Simulation summary

At the PBE+U level, delafossite LaCuO2 shows a unit cell volume (hexagonal axes, 12 atoms) of 223.7 Å³ and a volume per atom of 18.65 Å³.
At the PET-OMat-S (machine-learned potential) level, half-Heusler TaIrGe shows a cell volume V (Z = 4) of 218.6 Å³.
According to LDA, Al2NP (P3m1) has a unit cell volume of 58.33 Å³ and a number of formula units Z of 1.
At the GGA-PBEsol level, Rh4Zn3As (P4/mmm) shows a unit cell volume (8 atoms) of 106.0 Å³.